Simulation summary

Formula & Symmetry & Case & Functional & Remark & Defect–defect interaction energy (negative if attractive) [eV] \\
\hline
Mg$_2$Zn$_6$S$_2$Te$_5$I & Cm, monoclinic & middle dopant pair & r2SCAN+D3(BJ)-ATM & doubtful: it includes the strain energy of another functional's geometry & -0.622 \\
Zn6AgTi7O21 & P1 & close pair & DFT-r2SCAN & - & -0.293 \\